Task: estimate the DFT-r2SCAN result for double perovskite Ba$_{2}$MgWO$_{6}$ (Fm-3m).
Answer: elastic constant (C11) 217 GPa, elastic constant (C12) 94.8 GPa and elastic constant (C44) 100 GPa

Task: estimate the DFT-r2SCAN result for YZnAlGe$_{2}$ (P3m1).
Answer: elastic constant (C11) 161 GPa, elastic constant (C12) 45.4 GPa, elastic constant (C13) 39.3 GPa, elastic constant (C33) 146 GPa, elastic constant (C44) 36.8 GPa and elastic constant (C14) 8.5 GPa

Q: What does DFT-r2SCAN give for LaFeGa3 (Pm-3m)?
A: The elastic constant (C11) is 209 GPa, the elastic constant (C12) is 12.1 GPa and the elastic constant (C44) is 28.6 GPa.

Task: estimate the DFT-r2SCAN result for Ca2PdGe3 (P6/mmm).
Answer: elastic constant (C11) 172 GPa, elastic constant (C12) 61.1 GPa, elastic constant (C13) 23.2 GPa, elastic constant (C33) 86.0 GPa and elastic constant (C44) 29.8 GPa

Q: What does r2SCAN+rVV10 give for C$_{16}$H$_{12}$NiO$_{12}$ (P-1)?
A: The elastic constant (C45) is 5.7 GPa, the elastic constant (C46) is -8.3 GPa and the elastic constant (C56) is -12.7 GPa.

Q: What does r2SCAN+U give for Ca2NiPtO6 (P21/c)?
A: The elastic constant (C11) is 207 GPa, the elastic constant (C12) is 110 GPa, the elastic constant (C13) is 106 GPa, the elastic constant (C22) is 216 GPa, the elastic constant (C23) is 112 GPa and the elastic constant (C33) is 204 GPa.

Task: estimate the r2SCAN+U result for Y2MnSnO6 (R3).
Answer: elastic constant (C11) 260 GPa, elastic constant (C12) 139 GPa, elastic constant (C13) 86.9 GPa, elastic constant (C33) 160 GPa, elastic constant (C44) 57.3 GPa and elastic constant (C14) 7.3 GPa

Task: estimate the DFT-r2SCAN result for La$_{8}$CoAl$_{2}$ (C2/m).
Answer: elastic constant (C46) 3.0 GPa

Task: estimate the r2SCAN+rVV10 result for GeOF$_{2}$ (Pnna).
Answer: elastic constant (C11) 22.2 GPa, elastic constant (C12) -5.4 GPa, elastic constant (C13) 6.5 GPa, elastic constant (C22) 26.0 GPa, elastic constant (C23) 6.7 GPa and elastic constant (C33) 20.7 GPa

Q: What does DFT-r2SCAN give for K$_{2}$SnCl$_{4}$·H$_{2}$O (Pnma)?
A: The elastic constant (C44) is 8.0 GPa, the elastic constant (C55) is 6.4 GPa and the elastic constant (C66) is 9.1 GPa.

Task: estimate the DFT-r2SCAN result for HfAuIn (F-43m).
Answer: elastic constant (C11) 186 GPa, elastic constant (C12) 94.9 GPa and elastic constant (C44) 71.5 GPa

Q: What does DFT-r2SCAN give for ZnGa$_{3}$ON$_{3}$ (P1)?
A: The elastic constant (C45) is -0.3 GPa, the elastic constant (C46) is -0.1 GPa and the elastic constant (C56) is -0.6 GPa.

Task: estimate the DFT-r2SCAN result for Sr$_{2}$Zn$_{2}$Ga$_{3}$ (C2/m).
Answer: elastic constant (C11) 76.5 GPa, elastic constant (C12) 16.6 GPa, elastic constant (C13) 22.7 GPa, elastic constant (C22) 101 GPa, elastic constant (C23) 24.5 GPa and elastic constant (C33) 88.9 GPa

Task: estimate the DFT-r2SCAN result for La2SiO5 (C2/c).
Answer: elastic constant (C11) 95.6 GPa, elastic constant (C12) 28.7 GPa, elastic constant (C13) 5.9 GPa, elastic constant (C22) 169 GPa, elastic constant (C23) 77.4 GPa and elastic constant (C33) 125 GPa

Task: estimate the r2SCAN+U result for BaLa$_{2}$Cr$_{2}$TiO$_{9}$ (Cmmm).
Answer: elastic constant (C11) 342 GPa, elastic constant (C12) 119 GPa, elastic constant (C13) 105 GPa, elastic constant (C22) 354 GPa, elastic constant (C23) 107 GPa and elastic constant (C33) 363 GPa

Q: What does DFT-r2SCAN give for AgPtO$_{2}$ (P2/m)?
A: The elastic constant (C46) is -16.9 GPa.

Task: estimate the r2SCAN+U result for Ti2TaO6 (C2/m).
Answer: elastic constant (C46) 8.5 GPa

Task: estimate the r2SCAN+rVV10 result for AuBiSb2 (C2/m).
Answer: elastic constant (C44) 45.1 GPa, elastic constant (C55) 30.9 GPa, elastic constant (C66) 23.9 GPa, elastic constant (C15) 34.2 GPa, elastic constant (C25) -14.6 GPa and elastic constant (C35) -2.9 GPa

Task: estimate the r2SCAN+rVV10 result for C$_{12}$H$_{12}$CuN$_{4}$O$_{4}$ (C2/c).
Answer: elastic constant (C46) -5.9 GPa

Task: estimate the DFT-r2SCAN result for Hf$_{3}$Cu$_{2}$ (I4/mmm).
Answer: elastic constant (C11) 186 GPa, elastic constant (C12) 84.9 GPa, elastic constant (C13) 103 GPa, elastic constant (C33) 174 GPa, elastic constant (C44) 74.5 GPa and elastic constant (C66) 64.1 GPa

Task: estimate the DFT-r2SCAN result for La$_{3}$Ga$_{2}$Al (P4/mmm).
Answer: elastic constant (C11) 77.3 GPa, elastic constant (C12) 43.6 GPa, elastic constant (C13) 43.5 GPa, elastic constant (C33) 77.1 GPa, elastic constant (C44) 46.6 GPa and elastic constant (C66) 47.0 GPa

Task: estimate the DFT-r2SCAN result for Ag$_{5}$Zn$_{6}$ (Immm).
Answer: elastic constant (C11) 152 GPa, elastic constant (C12) 73.5 GPa, elastic constant (C13) 86.1 GPa, elastic constant (C22) 122 GPa, elastic constant (C23) 88.2 GPa and elastic constant (C33) 98.9 GPa

Task: estimate the r2SCAN+rVV10 result for C$_{11}$H$_{12}$ClFN$_{2}$O$_{2}$ (P-1).
Answer: elastic constant (C11) 19.0 GPa, elastic constant (C12) 3.9 GPa, elastic constant (C13) 7.8 GPa, elastic constant (C22) 49.9 GPa, elastic constant (C23) 8.5 GPa and elastic constant (C33) 27.7 GPa

Task: estimate the r2SCAN+rVV10 result for ordered Mg$_{0.5}$Hg$_{0.5}$Se (P3m1).
Answer: elastic constant (C11) 71.7 GPa, elastic constant (C12) 45.6 GPa, elastic constant (C13) 36.8 GPa, elastic constant (C33) 80.6 GPa, elastic constant (C44) 11.8 GPa and elastic constant (C14) 0.3 GPa

Task: estimate the DFT-r2SCAN result for FeAsP (P21/c).
Answer: elastic constant (C11) 287 GPa, elastic constant (C12) 32.4 GPa, elastic constant (C13) 111 GPa, elastic constant (C22) 422 GPa, elastic constant (C23) 74.0 GPa and elastic constant (C33) 385 GPa

Task: estimate the DFT-r2SCAN result for Ni$_{12}$IrZn$_{3}$ (P4/mmm).
Answer: elastic constant (C11) 277 GPa, elastic constant (C12) 165 GPa, elastic constant (C13) 175 GPa, elastic constant (C33) 263 GPa, elastic constant (C44) 133 GPa and elastic constant (C66) 130 GPa

Task: estimate the DFT-r2SCAN result for Zr$_{5}$GeSb$_{3}$ (P6$_{3}$/mcm).
Answer: elastic constant (C11) 224 GPa, elastic constant (C12) 81.3 GPa, elastic constant (C13) 65.9 GPa, elastic constant (C33) 218 GPa and elastic constant (C44) 65.4 GPa

Task: estimate the DFT-r2SCAN result for TiNb$_{2}$Ga$_{2}$ (P4/mbm).
Answer: elastic constant (C11) 290 GPa, elastic constant (C12) 83.6 GPa, elastic constant (C13) 116 GPa, elastic constant (C33) 255 GPa, elastic constant (C44) 136 GPa and elastic constant (C66) 99.0 GPa

Task: estimate the DFT-r2SCAN result for BaSr2In9 (R-3m).
Answer: elastic constant (C11) 56.6 GPa, elastic constant (C12) 30.1 GPa, elastic constant (C13) 30.1 GPa, elastic constant (C33) 56.0 GPa, elastic constant (C44) 6.5 GPa and elastic constant (C14) -7.2 GPa

Task: estimate the DFT-r2SCAN result for Pd8Ge2Te (C2/m).
Answer: elastic constant (C11) 159 GPa, elastic constant (C12) 121 GPa, elastic constant (C13) 110 GPa, elastic constant (C22) 199 GPa, elastic constant (C23) 144 GPa and elastic constant (C33) 198 GPa

Q: What does DFT-r2SCAN give for Ca$_{3}$PdGe$_{3}$ (Cmcm)?
A: The elastic constant (C11) is 115 GPa, the elastic constant (C12) is 35.5 GPa, the elastic constant (C13) is 47.1 GPa, the elastic constant (C22) is 113 GPa, the elastic constant (C23) is 34.7 GPa and the elastic constant (C33) is 108 GPa.

Q: What does DFT-r2SCAN give for Mg$_{2}$Nb$_{2}$O$_{7}$ (P-1)?
A: The elastic constant (C11) is 179 GPa, the elastic constant (C12) is 48.1 GPa, the elastic constant (C13) is 52.4 GPa, the elastic constant (C22) is 154 GPa, the elastic constant (C23) is 46.2 GPa and the elastic constant (C33) is 153 GPa.